DFT results

compound & space group & system & functional & remark & result \\
\hline
LaPd2GaSi & P4/nmm & - & r2SCAN & - & Bader partial charge averaged over La sites 1.61 e; Bader partial charge averaged over Pd sites -0.96 e; Bader partial charge averaged over Ga sites 0.12 e; Bader partial charge averaged over Si sites 0.19 e \\
Lu$_{2}$CdSe$_{4}$ & Fd$\bar{3}$m & - & r2SCAN+rVV10 and r2SCAN & - & electron polaron coupling constant α 0.818; conduction-band polaron binding energy 20 meV; electron-polaron mass m$_{pol}$ 0.22 m_e; hole–LO-phonon Fröhlich coupling α$_{h}$ 1.55; hole polaron binding energy 38 meV; polaronic hole mass 1.1 m_e \\
Na$_{2}$NiPdH$_{6}$ & Fm$\bar{3}$m & - & HSE06 & - & calculated VBM–CBM gap 0.00 eV \\
NaCa$_{2}$AsO & P4/mmm & - & SOGGA & doubtful & total (electronic + ionic) dielectric constant 24.6 \\
MgZr$_{3}$Zn$_{4}$ & I4/mmm & (3 1 4) surface plane & r2SCAN & - & surface formation energy 1.71 J/m^2 \\
Nb$_{2}$Co$_{2}$GaBi & I$\bar{4}$2d & temp. 600 K & r2SCAN & - & a-axis phonon thermal conductivity κ$_{ph}$ 6.6 W m⁻¹ K⁻¹; phonon thermal conductivity along b 6.6 W m⁻¹ K⁻¹; phonon thermal conductivity parallel to c 4.8 W m⁻¹ K⁻¹ \\
TaMo3Se7Te & Cm & neutral Mo vacancy (next to 5 Se and 1 Te), 24-atom cell, from the pure elements & HSE06 & doubtful: it includes the strain energy of another functional's geometry & E$_{f}$ 4.80 eV \\
ordered Mg$_{3}$Si$_{0.5}$Sn$_{0.5}$ & Amm2 & - & PBEsol & - & electronic density of states near the Fermi level (within about 0.2 eV) 0.361 states/eV per atom \\
Sr$_{2}$Ag(AsO$_{4}$)$_{2}$ & C2/m & - & r2SCAN & - & crystallographic density D$_{x}$ 4.49 g cm⁻³ \\
Mg$_{3}$Ge$_{6}$Sb$_{8}$ & P4$_{3}$32 & XPS Sb 3d5/2 signal & HSE06 & - & core-level binding energy referenced to the VBM 524.54 eV \\
Hf4AuGa3 & Pmm2 & - & r2SCAN & - & R(450 nm) 38 %; R(550 nm) 45 %; R(633 nm) 52 %; R(650 nm) 53 % \\
SrZnGa2Ge & Imm2 & - & r2SCAN & - & ε′(633 nm) 7.2; imaginary permittivity ε″ at 633 nm 25 \\
Fe$_{3}$IrPt$_{4}$ & Pmma & - & r2SCAN & - & unscreened plasma frequency 3.34 eV; Fermi-surface rms average of v$_{F}$ 3.24 ×10⁵ m/s; bulk resistivity × electron mean free path 16.4 ×10⁻¹⁶ Ω m²; plasma frequency along the direction where it is lowest 2.73 eV; ħω_p (max) 4.08 eV; resistivity × MFP along the best axis 12.5 ×10⁻¹⁶ Ω m² \\
Fr$_{3}$KBr$_{4}$ & Cmmm & uniaxially strained by +3% along [010] & PBEsol & doubtful & hole eff. mass (directional harmonic avg.) 1.193 m_e \\
ordered AlP$_{0.4}$Sb$_{0.6}$ & R3m & - & PET-MAD-S 1.6 (machine-learned potential) & - & heat of formation -0.36 eV/atom \\
Zr$_{4}$Ti$_{2}$Zn$_{3}$C$_{3}$ & C2/c & - & r2SCAN & - & Zr 4d projected DOS at the Fermi level (states/eV per Zr atom) 0.64; Ti 3d projected DOS at the Fermi level (states/eV per Ti atom) 1.04; Zn 3d projected DOS at the Fermi level (states/eV per Zn atom) 0.014; C 2p projected DOS at the Fermi level (states/eV per C atom) 0.11 \\
fcc Rh(111) deposited on rhombohedral KNdTe$_{2}$(0001) & - & - & r2SCAN+rVV10 & - & shortest distance across the interface 3.15 Å; interfacial dipole energy 2.87 eV \\
Sr2ZnIn7 & P-4m2 & - & r2SCAN & - & R(450 nm) 67 %; R(550 nm) 62 %; R(633 nm) 58 %; R(650 nm) 58 % \\
TaTe$_{3}$ & Cmcm & - & r2SCAN+rVV10 & - & mean interband ε″ (800–2500 nm) 14 \\
Ga3AlP2Sb2 & P3m1 & (11-20) surface, 10.2 Å film & r2SCAN & - & surface electron affinity (EA) 3.91 eV \\
Bi$_{2}$Te$_{2}$O$_{7}$ & C2/m & uniaxially strained by -1% along [100] & r2SCAN & - & lowest ω$_{opt}$(Γ) (< 0 if imaginary) -64.28 cm⁻¹; average ε$_{∞}$ 4.695; orientationally averaged refractive index in the long-wavelength limit 2.167 \\
AcMn$_{2}$O$_{6}$ & P$\bar{3}$1m & - & r2SCAN+U & - & magnetic moment at the Mn site 2.47 Bohr magnetons; magnetic moment at the O site -0.11 Bohr magnetons \\
PbMgAsO$_{4}$Cl & C2/c & - & HSE06+BSE & - & binding energy of the first direct exciton 0.769 eV; lowest dipole-allowed exciton energy 3.629 eV; n at 589 nm including e–h interaction 2.136 \\
La4BiNSe2 & Cmcm & - & r2SCAN+rVV10 & - & ratio of absorption cross-section to particle volume for a small sphere suspended in water at wavelengths of 400 to 700 nm 12 μm²/μm³; ratio of absorption cross-section to particle volume for a small sphere suspended in water at wavelengths of 700 to 1350 nm 11 μm²/μm³ \\